{"formula": "trigonal InAl2PAs2", "sg": "#156", "xc": "PBEsol", "crystal density [g/cm³]": 4.084, "average nearest-neighbor distance ⟨dNN⟩ [Å]": 2.445, "a-axis length [Å]": 4.058, "unit-cell parameter c [Å]": 9.969, "mean bond length between the In site and its 4 nearest neighbours [Å]": 2.577}
{"formula": "cubic Ru-Sn compound Ru3Sn", "sg": "#223", "case": "spin-restricted", "xc": "r2SCAN", "crystal density [g/cm³]": 11.40, "cohesive energy of the solid [eV atom⁻¹]": 5.12, "DOS(EF) [per eV per atom]": 1.37}
{"formula": "orthorhombic lithium aluminum lead oxide (LiAlPb2O6)", "sg": "#25", "xc": "PBE", "crystal density [g/cm³]": 6.435, "average nearest-neighbor distance ⟨dNN⟩ [Å]": 2.035, "a-axis length [Å]": 3.368, "b-axis length [Å]": 10.13, "unit-cell parameter c [Å]": 4.117, "mean bond length between the Pb site and its 5 nearest neighbours [Å]": 2.172}
{"formula": "monoclinic lithium gadolinium manganese oxide (LiGd2MnO6)", "sg": "#14", "xc": "PBE", "crystal density [g/cm³]": 7.05, "ΔE vs. competing phases [meV/atom]": 53, "cohesive energy of the solid [eV atom⁻¹]": 5.74, "DOS(EF) [per eV per atom]": 0.49}